Task: estimate the DFT (r2SCAN) result for cubic RuSeS (P2_13, #198).
Answer: unit cell volume 195.5 Å³, number of atoms in the cell 12 and volume per atom 16.29 Å³

Q: What does DFT-LDA give for LiCu3TiS4 (P-43m)?
A: The cell volume V is 153.0 Å³ and the number of formula units Z is 1.

Q: What does HSEsol give for rhombohedral Hf3TiN3 (R3m, #160)?
A: The unit-cell volume (hexagonal axes) is 258.5 Å³, the number of formula units Z is 3 and the volume per atom is 12.31 Å³.

Task: estimate the SevenNet-0 (machine-learned potential) result for monoclinic Al3In3SbAs4P (Cm, #8).
Answer: unit cell volume (24 atoms) 644.5 Å³ and volume per atom 26.85 Å³

Q: What does DFT (PBEsol) give for monoclinic RbKGe2H6 (Pm, #6)?
A: The unit cell volume (10 atoms) is 169.6 Å³ and the volume per atom is 16.96 Å³.

Task: estimate the MACE-MPA-0 (machine-learned potential) result for orthorhombic TiReB (Fmmm, #69).
Answer: cell volume V (Z = 8) 285.2 Å³

Task: estimate the HISS result for tetragonal Y3Lu3Ru4Ni2 (I4/mmm, #139).
Answer: unit cell volume 450.1 Å³, number of atoms in the cell 24 and volume per atom 18.75 Å³

Task: estimate the DFT (r2SCAN) result for tetragonal ScTa4C5 (I4/m, #87).
Answer: unit cell volume (Z = 2) 224.8 Å³

Q: What does hybrid DFT (HSE06) give for ScCuO2 (P-421m)?
A: The unit cell volume (8 atoms) is 87.34 Å³ and the volume per atom is 10.92 Å³.

Task: estimate the rev-vdW-DF2 result for rhombohedral TaS2 (R-3m, #166).
Answer: unit cell volume (hexagonal axes) 176.2 Å³, number of atoms in the cell 9 and volume per atom 19.58 Å³

Task: estimate the MACE-MPA-0 (machine-learned potential) result for orthorhombic Hf3Ni6Zn2Ga (Immm, #71).
Answer: volume of the unit cell 335.8 Å³ and number of atoms in the cell 24

Q: What does hybrid DFT (HSE06) give for monoclinic Ag2HgSiSeS3 (Cm, #8)?
A: The unit cell volume is 374.2 Å³ and the number of formula units Z is 2.

Task: estimate the DFT (r2SCAN) result for TiTaNb2N4 (P4mm).
Answer: volume of the unit cell 83.46 Å³ and number of formula units Z 1

Task: estimate the r2SCAN+rVV10 result for C12H11N3OS (P-1).
Answer: cell volume (56 atoms) 556.6 Å³

Task: estimate the DFT (PBEsol) result for tetragonal Al5PtNi2 (I4/mmm, #139).
Answer: unit-cell volume 211.9 Å³ and number of atoms in the cell 16

Q: What does DFT-LDA give for cubic NSe2 (Im-3, #204)?
A: The unit cell volume (36 atoms) is 719.0 Å³ and the volume per atom is 19.97 Å³.